First-principles data

formula  symmetry  method  result
orthorhombic Y₃Ge₅  -  r²SCAN  mean vibrational wavenumber of the Y sublattice 140 cm⁻¹; mean vibrational wavenumber of the Ge sublattice 143 cm⁻¹
double perovskite LiPr₂OsO₆  -  r²SCAN  mean vibrational wavenumber of the Li sublattice 334 cm⁻¹; mean vibrational wavenumber of the Pr sublattice 134 cm⁻¹; mean vibrational wavenumber of the Os sublattice 192 cm⁻¹; mean vibrational wavenumber of the O sublattice 419 cm⁻¹
niobium digermanide  P6₂22, No. 180  r²SCAN  mean vibrational wavenumber of the Nb sublattice 187 cm⁻¹; mean vibrational wavenumber of the Ge sublattice 174 cm⁻¹
Ba(PF6)F  P-1  r²SCAN  mean vibrational wavenumber of the Ba sublattice 94 cm⁻¹; mean vibrational wavenumber of the P sublattice 622 cm⁻¹; mean vibrational wavenumber of the F sublattice 364 cm⁻¹
TmAl₃  Pm-3m, No. 221  r²SCAN  mean vibrational wavenumber of the Tm sublattice 130 cm⁻¹; mean vibrational wavenumber of the Al sublattice 237 cm⁻¹
Ca₂BN₂F  Pnma, No. 62  r²SCAN  mean vibrational wavenumber of the Ca sublattice 214 cm⁻¹; mean vibrational wavenumber of the B sublattice 791 cm⁻¹; mean vibrational wavenumber of the N sublattice 518 cm⁻¹; mean vibrational wavenumber of the F sublattice 250 cm⁻¹
Na4Sn2Si3O12  R-3c  r²SCAN  mean vibrational wavenumber of the Na sublattice 166 cm⁻¹; mean vibrational wavenumber of the Sn sublattice 222 cm⁻¹; mean vibrational wavenumber of the Si sublattice 599 cm⁻¹; mean vibrational wavenumber of the O sublattice 474 cm⁻¹
MgIrTaO₆  P4₂nm, No. 102  r²SCAN  mean vibrational wavenumber of the Mg sublattice 320 cm⁻¹; mean vibrational wavenumber of the Ir sublattice 203 cm⁻¹; mean vibrational wavenumber of the Ta sublattice 151 cm⁻¹; mean vibrational wavenumber of the O sublattice 465 cm⁻¹